r2SCAN run on Nb3Au/c-BN(001) metal-semiconductor junction finished: interface energy = 3.23 J/m^2
r2SCAN run on Ti5Si3 on Si(001), with segregated Li finished: interface energy = 0.84 J/m^2
r2SCAN run on HfGe/aluminum nitride (10-10) metal-semiconductor junction finished: interface energy = 2.04 J/m^2
r2SCAN run on TaIr/indium arsenide (001) metal-semiconductor junction finished: interface energy = 1.08 J/m^2
r2SCAN run on tantalum carbide/boron arsenide (001) metal-semiconductor junction finished: interface energy = 2.00 J/m^2
r2SCAN run on ZrNi3/diamond(001) metal-semiconductor junction finished: interface energy = 3.61 J/m^2
r2SCAN run on Ir2Si/SiGe(110) metal-semiconductor junction finished: interface energy = -0.0330 J/m^2
r2SCAN run on WB2 on O-terminated diamond(001) finished: interface energy = -0.80 J/m^2
r2SCAN run on Mg2Y/gallium nitride (000-1) metal-semiconductor junction finished: interface energy = -0.10 J/m^2
r2SCAN run on YGa6/3C-SiC(001) metal-semiconductor junction finished: interface energy = 1.35 J/m^2
r2SCAN run on ruthenium aluminide/germanium(110) metal-semiconductor junction finished: interface energy = 0.84 J/m^2
r2SCAN run on lanthanum disilicide/F-terminated diamond(111) metal-semiconductor junction finished: interface energy = -5.27 J/m^2